First-principles data

Formula & Symmetry & Theory & Result \\
\hline
TaInSe$_2$ & P$\bar{6}$m2 & DFT-r2SCAN & resistivity times mean free path along worst axis 34.4 ×10⁻¹⁶ Ω m² \\
Au$_4$YGd$_3$ & Pmm2 & DFT-r2SCAN & resistivity times mean free path along worst axis 25.6 ×10⁻¹⁶ Ω m² \\
GaZr$_2$C MAX phase & - & DFT-r2SCAN & resistivity times mean free path along worst axis 65.3 ×10⁻¹⁶ Ω m² \\
NiCe$_2$S$_4$ & P2$_1$/m & DFT-r2SCAN & resistivity times mean free path along worst axis 428 ×10⁻¹⁶ Ω m²; spin polarisation of current -72 % \\
AlPt$_2$MgSr & I$\bar{4}$m2 & DFT-r2SCAN & resistivity times mean free path along worst axis 14.5 ×10⁻¹⁶ Ω m² \\
Er2RhSi3 & P63/mmc & DFT-r2SCAN & resistivity times mean free path along worst axis 34.7 ×10⁻¹⁶ Ω m² \\
La2Mg2Sb3 & C2/m & r2SCAN+rVV10 & resistivity times mean free path along worst axis 85.9 ×10⁻¹⁶ Ω m²; spin polarisation of current 12 % \\
In$_5$IrSc & P4/mmm & DFT-r2SCAN & resistivity times mean free path along worst axis 23.7 ×10⁻¹⁶ Ω m² \\
ZnAu$_6$Sb & P4/mmm & DFT-r2SCAN & resistivity times mean free path along worst axis 14.4 ×10⁻¹⁶ Ω m² \\
MgAg12Al6 & R-3 & DFT-r2SCAN & resistivity times mean free path along worst axis 16.8 ×10⁻¹⁶ Ω m² \\
AlGaRu$_2$ & P4/mmm & DFT-r2SCAN & resistivity times mean free path along worst axis 6.46 ×10⁻¹⁶ Ω m² \\
1T-vanadium(IV) sulfide & - & r2SCAN+rVV10 & resistivity times mean free path along worst axis 962 ×10⁻¹⁶ Ω m²; spin polarisation of current 13 % \\
Y3MgPt12 & P4/mmm & DFT-r2SCAN & resistivity times mean free path along worst axis 19.2 ×10⁻¹⁶ Ω m² \\
Co$_2$La$_4$Sr & P$\bar{1}$ & DFT-r2SCAN & resistivity times mean free path along worst axis 60.5 ×10⁻¹⁶ Ω m² \\
GaNi$_6$Ta & P$\bar{6}$m2 & DFT-r2SCAN & resistivity times mean free path along worst axis 37.0 ×10⁻¹⁶ Ω m² \\
Bi$_3$AgSr$_3$ & C2/m & r2SCAN+rVV10 & resistivity times mean free path along worst axis 391 ×10⁻¹⁶ Ω m² \\